Computed values

Crystal, Space group, Functional, Result
Tb3PSe2, Immm, r2SCAN, unit cell volume (12 atoms) 284.6 Å³
tetragonal NiAcSi3, I4mm, r2SCAN, unit cell volume 179.6 Å³; number of formula units Z 2
orthorhombic Mo2Mg3B6, Cmmm, r2SCAN, unit cell volume 229.2 Å³; number of formula units Z 2; volume per atom 10.42 Å³
defect zinc-blende Si3P4, -, PBEsol, unit cell volume 127.2 Å³; number of atoms in the cell 7
Fe4Co, I4/mmm, MACE-MPA-0 (machine-learned potential), unit cell volume (Z = 2) 117.9 Å³; volume per atom 11.79 Å³
rhombohedral TaBiBa2O6, -, PBE, "unit cell volume (hexagonal axes, 30 atoms) 486.0 Å³; volume per atom 16.20 Å³"
CoPt2O6, P-31m, PET-OMat-S (machine-learned potential), unit cell volume 100.3 Å³; number of formula units Z 1
LaBr2, R3m, vdW-DF3-opt1, unit cell volume (hexagonal axes) 292.5 Å³; number of atoms in the cell 9